DFT results

Crystal  Space group  Case  Functional  Softest optical mode frequency at q = 0 (negative if unstable) [1/cm]
ZrGaAl2  I4/mmm  at 15 GPa  MACE-MPA-0 (machine-learned potential)  111.4
LuPd4In  F-43m  on the lattice of LuCu4In  DFT-PBEsol  -76.39
In2BiSe  R-3m  -  rev-vdW-DF2  70.42
CsSn4Bi3  P4/mmm  -  DFT-r2SCAN  25.00